Calculated properties

## rhombohedral Ge3 Se1 Sn2 Te4 (R3m)
MACE-MPA-0 (machine-learned potential) results
incompressibility: 28 GPa